{"compound": "YTa₂Ru₃", "space_group": "P4/mmm", "method": "r²SCAN", "remark": "metallic, and in good metals electrons carry most of the heat", "electronic part of the thermal conductivity at room temperature derived from the electrical resistivity via the W–F law [W/m-K]": 13, "Pugh ratio (K/G)": 2.14, "v_l [km s⁻¹]": 4.99, "shear wave velocity [km s⁻¹]": 2.68, "average acoustic velocity [km s⁻¹]": 2.99, "T_D [K]": 345, "amorphous limit of the lattice thermal conductivity [W/m-K]": 0.86}
{"compound": "Zr6CoSe2", "space_group": "P-62m", "method": "r²SCAN", "remark": "metallic, and in good metals electrons carry most of the heat", "electronic part of the thermal conductivity at room temperature derived from the electrical resistivity via the W–F law [W/m-K]": 17, "Pugh ratio (K/G)": 1.81, "v_l [km s⁻¹]": 5.53, "shear wave velocity [km s⁻¹]": 3.12, "average acoustic velocity [km s⁻¹]": 3.47, "T_D [K]": 385, "amorphous limit of the lattice thermal conductivity [W/m-K]": 0.91}
{"compound": "TiIr₂", "space_group": "Cmmm", "method": "r²SCAN", "remark": "metallic, and in good metals electrons carry most of the heat", "electronic thermal conductivity at room temperature from the Wiedemann–Franz law (PBEsol) [W/m-K]": 49, "Pugh ratio (K/G)": 2.04, "v_l [km s⁻¹]": 5.37, "shear wave velocity [km s⁻¹]": 2.93, "average acoustic velocity [km s⁻¹]": 3.26, "T_D [K]": 398, "amorphous limit of the lattice thermal conductivity [W/m-K]": 1.0}
{"compound": "TiB (titanium monoboride)", "space_group": "Pnma", "system": "T/K = 300", "method": "r²SCAN", "remark": "metallic, and in good metals electrons carry most of the heat; the lattice part leaves out scattering by electrons, so may be too high", "electronic part of the thermal conductivity at room temperature derived from the electrical resistivity via the W–F law [W/m-K]": 46, "a-axis lattice thermal conductivity [W/m-K]": 77, "lattice thermal conductivity along the b axis [W/m-K]": 87, "κ_lat (c axis) [W/m-K]": 66, "experiment": "TiB (Pnma): thermal conductivity 19.5 W/(m K) (ceramic, nanostructured, hot-pressed)"}
{"compound": "Pd7Cu", "space_group": "Fm-3m", "method": "r²SCAN", "remark": "metallic, and in good metals electrons carry most of the heat", "electronic part of the thermal conductivity at room temperature derived from the electrical resistivity via the W–F law [W/m-K]": 76, "Pugh ratio (K/G)": 3.11, "v_l [km s⁻¹]": 4.72, "shear wave velocity [km s⁻¹]": 2.24, "average acoustic velocity [km s⁻¹]": 2.52, "T_D [K]": 307, "amorphous limit of the lattice thermal conductivity [W/m-K]": 0.86}
{"compound": "CoGe₂ (cobalt digermanide)", "space_group": "Pnnm", "method": "r²SCAN", "remark": "metallic, and in good metals electrons carry most of the heat", "electronic part of the thermal conductivity at room temperature derived from the electrical resistivity via the W–F law [W/m-K]": 25, "Pugh ratio (K/G)": 1.81, "v_l [km s⁻¹]": 5.10, "shear wave velocity [km s⁻¹]": 2.88, "average acoustic velocity [km s⁻¹]": 3.20, "T_D [K]": 383, "amorphous limit of the lattice thermal conductivity [W/m-K]": 0.98}
{"compound": "TiTa₂Si₆", "space_group": "C222", "method": "r²SCAN", "remark": "metallic, and in good metals electrons carry most of the heat", "electronic part of the thermal conductivity at room temperature derived from the electrical resistivity via the W–F law [W/m-K]": 52, "Pugh ratio (K/G)": 1.21, "v_l [km s⁻¹]": 7.14, "shear wave velocity [km s⁻¹]": 4.48, "average acoustic velocity [km s⁻¹]": 4.93, "T_D [K]": 606, "amorphous limit of the lattice thermal conductivity [W/m-K]": 1.5}
{"compound": "Ni₄CuAl₃", "space_group": "P4/mmm", "method": "r²SCAN", "remark": "metallic, and in good metals electrons carry most of the heat", "electronic part of the thermal conductivity at room temperature derived from the electrical resistivity via the W–F law [W/m-K]": 110, "T_D [K]": 458, "amorphous limit of the lattice thermal conductivity [W/m-K]": 1.4}
{"compound": "Y₂ZnGa", "space_group": "P4/mmm", "method": "r²SCAN", "remark": "metallic, and in good metals electrons carry most of the heat", "electronic part of the thermal conductivity at room temperature derived from the electrical resistivity via the W–F law [W/m-K]": 23, "Pugh ratio (K/G)": 1.59, "v_l [km s⁻¹]": 4.69, "shear wave velocity [km s⁻¹]": 2.75, "average acoustic velocity [km s⁻¹]": 3.04, "T_D [K]": 320, "amorphous limit of the lattice thermal conductivity [W/m-K]": 0.71}
{"compound": "NbRhP", "space_group": "Pnma", "method": "r²SCAN", "remark": "metallic, and in good metals electrons carry most of the heat", "electronic thermal conductivity at room temperature from the Wiedemann–Franz law (PBEsol) [W/m-K]": 5.1, "Pugh ratio (K/G)": 2.76, "v_l [km s⁻¹]": 6.42, "shear wave velocity [km s⁻¹]": 3.18, "average acoustic velocity [km s⁻¹]": 3.56, "T_D [K]": 438, "amorphous limit of the lattice thermal conductivity [W/m-K]": 1.2}
{"compound": "Mg₅PdAg₄", "space_group": "P4/mmm", "method": "r²SCAN", "remark": "metallic, and in good metals electrons carry most of the heat", "electronic part of the thermal conductivity at room temperature derived from the electrical resistivity via the W–F law [W/m-K]": 160, "Pugh ratio (K/G)": 2.43, "v_l [km s⁻¹]": 4.33, "shear wave velocity [km s⁻¹]": 2.23, "average acoustic velocity [km s⁻¹]": 2.50, "T_D [K]": 286, "amorphous limit of the lattice thermal conductivity [W/m-K]": 0.72}
{"compound": "BaPd2Zn", "space_group": "R-3m", "method": "r²SCAN", "remark": "metallic, and in good metals electrons carry most of the heat", "electronic part of the thermal conductivity at room temperature derived from the electrical resistivity via the W–F law [W/m-K]": 58, "Pugh ratio (K/G)": 2.29, "v_l [km s⁻¹]": 3.39, "shear wave velocity [km s⁻¹]": 1.78, "average acoustic velocity [km s⁻¹]": 1.99, "T_D [K]": 208, "amorphous limit of the lattice thermal conductivity [W/m-K]": 0.47}
{"compound": "BaAg₂Al₃", "space_group": "P6/mmm", "method": "r²SCAN", "remark": "metallic, and in good metals electrons carry most of the heat", "electronic part of the thermal conductivity at room temperature derived from the electrical resistivity via the W–F law [W/m-K]": 44, "Pugh ratio (K/G)": 1.66, "v_l [km s⁻¹]": 4.69, "shear wave velocity [km s⁻¹]": 2.71, "average acoustic velocity [km s⁻¹]": 3.01, "T_D [K]": 323, "amorphous limit of the lattice thermal conductivity [W/m-K]": 0.73}
{"compound": "NdPdAs", "space_group": "P63/mmc", "method": "r²SCAN", "remark": "metallic, and in good metals electrons carry most of the heat", "electronic part of the thermal conductivity at room temperature derived from the electrical resistivity via the W–F law [W/m-K]": 8.2, "Pugh ratio (K/G)": 2.40, "v_l [km s⁻¹]": 4.41, "shear wave velocity [km s⁻¹]": 2.28, "average acoustic velocity [km s⁻¹]": 2.56, "T_D [K]": 274, "amorphous limit of the lattice thermal conductivity [W/m-K]": 0.65}
{"compound": "Zr₈C₅N₃", "space_group": "R3̄m", "method": "r²SCAN", "remark": "metallic, and in good metals electrons carry most of the heat", "electronic part of the thermal conductivity at room temperature derived from the electrical resistivity via the W–F law [W/m-K]": 52, "Pugh ratio (K/G)": 1.34, "v_l [km s⁻¹]": 8.45, "shear wave velocity [km s⁻¹]": 5.17, "average acoustic velocity [km s⁻¹]": 5.71, "T_D [K]": 728, "amorphous limit of the lattice thermal conductivity [W/m-K]": 1.9}
{"compound": "SrPd5Ge2", "space_group": "Immm", "method": "r²SCAN", "remark": "metallic, and in good metals electrons carry most of the heat", "electronic part of the thermal conductivity at room temperature derived from the electrical resistivity via the W–F law [W/m-K]": 32, "Pugh ratio (K/G)": 2.62, "v_l [km s⁻¹]": 4.37, "shear wave velocity [km s⁻¹]": 2.20, "average acoustic velocity [km s⁻¹]": 2.47, "T_D [K]": 281, "amorphous limit of the lattice thermal conductivity [W/m-K]": 0.71}
{"compound": "TiNbB₂", "space_group": "Amm2", "method": "r²SCAN", "remark": "metallic, and in good metals electrons carry most of the heat", "electronic part of the thermal conductivity at room temperature derived from the electrical resistivity via the W–F law [W/m-K]": 54, "Pugh ratio (K/G)": 1.23, "v_l [km s⁻¹]": 9.11, "shear wave velocity [km s⁻¹]": 5.69, "average acoustic velocity [km s⁻¹]": 6.27, "T_D [K]": 839, "amorphous limit of the lattice thermal conductivity [W/m-K]": 2.3}
{"compound": "La₅AlTe₄", "space_group": "I4/m", "method": "r2SCAN+rVV10", "remark": "metallic, and in good metals electrons carry most of the heat", "electronic part of the thermal conductivity (WF law, r2SCAN, 300 K) [W/m-K]": 18, "Pugh ratio (K/G)": 1.92, "v_l [km s⁻¹]": 3.95, "shear wave velocity [km s⁻¹]": 2.19, "average acoustic velocity [km s⁻¹]": 2.44, "T_D [K]": 224, "amorphous limit of the lattice thermal conductivity [W/m-K]": 0.44}
{"compound": "Lu₅In₃O", "space_group": "I4/mcm", "method": "r²SCAN", "remark": "metallic, and in good metals electrons carry most of the heat", "electronic part of the thermal conductivity at room temperature derived from the electrical resistivity via the W–F law [W/m-K]": 13, "Pugh ratio (K/G)": 1.38, "v_l [km s⁻¹]": 3.84, "shear wave velocity [km s⁻¹]": 2.33, "average acoustic velocity [km s⁻¹]": 2.57, "T_D [K]": 265, "amorphous limit of the lattice thermal conductivity [W/m-K]": 0.57}
{"compound": "HfZr₄C₅", "space_group": "I4/mmm", "method": "r²SCAN", "remark": "metallic, and in good metals electrons carry most of the heat", "electronic part of the thermal conductivity at room temperature derived from the electrical resistivity via the W–F law [W/m-K]": 39, "Pugh ratio (K/G)": 1.32, "v_l [km s⁻¹]": 7.78, "shear wave velocity [km s⁻¹]": 4.78, "average acoustic velocity [km s⁻¹]": 5.27, "T_D [K]": 668, "amorphous limit of the lattice thermal conductivity [W/m-K]": 1.7}
{"compound": "Co₂Pd", "space_group": "I4/mmm", "method": "r²SCAN", "remark": "metallic, and in good metals electrons carry most of the heat", "electronic thermal conductivity at room temperature from the Wiedemann–Franz law (PBEsol) [W/m-K]": 240, "Pugh ratio (K/G)": 2.13, "v_l [km s⁻¹]": 5.52, "shear wave velocity [km s⁻¹]": 2.97, "average acoustic velocity [km s⁻¹]": 3.31, "T_D [K]": 427, "amorphous limit of the lattice thermal conductivity [W/m-K]": 1.2}
{"compound": "MnSn₂ (manganese distannide)", "space_group": "I4/mcm", "system": "T/K = 300", "method": "r²SCAN", "remark": "metallic, and in good metals electrons carry most of the heat; the lattice part leaves out scattering by electrons, so may be too high", "electronic thermal conductivity at room temperature from the Wiedemann–Franz law (PBEsol) [W/m-K]": 13, "lattice thermal conductivity (k_L) [W/m-K]": 2.4, "κ_lat without phonon-isotope scattering [W/m-K]": 2.4, "phonon thermal conductivity κ_ph in grains of size 100 nm [W/m-K]": 1.7, "lattice heat diffusivity [mm²/s]": 1.3, "constant-volume heat capacity [MJ/(m³ K)]": 1.91, "C_v-weighted anharmonic phonon linewidth as % of frequency": 2.6}
{"compound": "Sc₄SiSe₃", "space_group": "I4/mmm", "method": "r²SCAN", "remark": "metallic, and in good metals electrons carry most of the heat", "electronic thermal conductivity at room temperature from the Wiedemann–Franz law (PBEsol) [W/m-K]": 33, "Pugh ratio (K/G)": 1.52, "v_l [km s⁻¹]": 5.94, "shear wave velocity [km s⁻¹]": 3.52, "average acoustic velocity [km s⁻¹]": 3.90, "T_D [K]": 424, "amorphous limit of the lattice thermal conductivity [W/m-K]": 0.97}
{"compound": "BaRuP", "space_group": "P4/nmm", "method": "r2SCAN+rVV10", "remark": "metallic, and in good metals electrons carry most of the heat", "electronic part of the thermal conductivity (WF law, r2SCAN, 300 K) [W/m-K]": 16, "Pugh ratio (K/G)": 2.01, "v_l [km s⁻¹]": 3.52, "shear wave velocity [km s⁻¹]": 1.93, "average acoustic velocity [km s⁻¹]": 2.15, "T_D [K]": 213, "amorphous limit of the lattice thermal conductivity [W/m-K]": 0.46}
{"compound": "cubic Laves phase ZrCo₂", "method": "r²SCAN", "remark": "metallic, and in good metals electrons carry most of the heat", "electronic part of the thermal conductivity at room temperature derived from the electrical resistivity via the W–F law [W/m-K]": 16, "Pugh ratio (K/G)": 2.17, "v_l [km s⁻¹]": 5.67, "shear wave velocity [km s⁻¹]": 3.03, "average acoustic velocity [km s⁻¹]": 3.38, "T_D [K]": 418, "amorphous limit of the lattice thermal conductivity [W/m-K]": 1.1, "experiment": "Debye temperature 420 K (from elastic constants)"}
{"compound": "Pt₃GaB", "space_group": "R32", "method": "r²SCAN", "remark": "metallic, and in good metals electrons carry most of the heat", "electronic part of the thermal conductivity at room temperature derived from the electrical resistivity via the W–F law [W/m-K]": 14, "Pugh ratio (K/G)": 5.37, "v_l [km s⁻¹]": 3.93, "shear wave velocity [km s⁻¹]": 1.52, "average acoustic velocity [km s⁻¹]": 1.72, "T_D [K]": 209, "amorphous limit of the lattice thermal conductivity [W/m-K]": 0.65}
{"compound": "Sc₆Ir₂O", "space_group": "P2₁/c", "method": "r²SCAN", "remark": "metallic, and in good metals electrons carry most of the heat", "electronic part of the thermal conductivity at room temperature derived from the electrical resistivity via the W–F law [W/m-K]": 3.2, "Pugh ratio (K/G)": 2.72, "v_l [km s⁻¹]": 4.64, "shear wave velocity [km s⁻¹]": 2.30, "average acoustic velocity [km s⁻¹]": 2.58, "T_D [K]": 290, "amorphous limit of the lattice thermal conductivity [W/m-K]": 0.73}
{"compound": "HfTiPd₂Cu₂Al₂", "space_group": "P4̄m2", "method": "r²SCAN", "remark": "metallic, and in good metals electrons carry most of the heat", "electronic part of the thermal conductivity at room temperature derived from the electrical resistivity via the W–F law [W/m-K]": 18, "Pugh ratio (K/G)": 3.44, "v_l [km s⁻¹]": 5.06, "shear wave velocity [km s⁻¹]": 2.32, "average acoustic velocity [km s⁻¹]": 2.61, "T_D [K]": 316, "amorphous limit of the lattice thermal conductivity [W/m-K]": 0.89}
{"compound": "NbNi3", "space_group": "Pmmn", "system": "at 300 K", "method": "r²SCAN", "remark": "metallic, and in good metals electrons carry most of the heat; the lattice part leaves out scattering by electrons, so may be too high", "electronic part of the thermal conductivity at room temperature derived from the electrical resistivity via the W–F law [W/m-K]": 30, "lattice thermal conductivity (k_L) [W/m-K]": 14, "κ_lat without phonon-isotope scattering [W/m-K]": 16, "phonon thermal conductivity κ_ph in grains of size 100 nm [W/m-K]": 11, "lattice heat diffusivity [mm²/s]": 4.5, "constant-volume heat capacity [MJ/(m³ K)]": 3.19, "C_v-weighted anharmonic phonon linewidth as % of frequency": 0.60}
{"compound": "Ti₄NbC₄", "space_group": "I4/m", "method": "r²SCAN", "remark": "metallic, and in good metals electrons carry most of the heat", "electronic part of the thermal conductivity at room temperature derived from the electrical resistivity via the W–F law [W/m-K]": 23, "Pugh ratio (K/G)": 1.40, "v_l [km s⁻¹]": 9.01, "shear wave velocity [km s⁻¹]": 5.45, "average acoustic velocity [km s⁻¹]": 6.03, "T_D [K]": 795, "amorphous limit of the lattice thermal conductivity [W/m-K]": 2.2}
{"compound": "Y₂NiRu", "space_group": "P4/mmm", "method": "r²SCAN", "remark": "metallic, and in good metals electrons carry most of the heat", "electronic part of the thermal conductivity at room temperature derived from the electrical resistivity via the W–F law [W/m-K]": 86, "Pugh ratio (K/G)": 2.07, "v_l [km s⁻¹]": 4.78, "shear wave velocity [km s⁻¹]": 2.59, "average acoustic velocity [km s⁻¹]": 2.89, "T_D [K]": 320, "amorphous limit of the lattice thermal conductivity [W/m-K]": 0.77}
{"compound": "LaPdGe₂Si", "space_group": "I4mm", "method": "r²SCAN", "remark": "metallic, and in good metals electrons carry most of the heat", "electronic part of the thermal conductivity at room temperature derived from the electrical resistivity via the W–F law [W/m-K]": 42, "Pugh ratio (K/G)": 2.22, "v_l [km s⁻¹]": 4.80, "shear wave velocity [km s⁻¹]": 2.55, "average acoustic velocity [km s⁻¹]": 2.85, "T_D [K]": 314, "amorphous limit of the lattice thermal conductivity [W/m-K]": 0.76}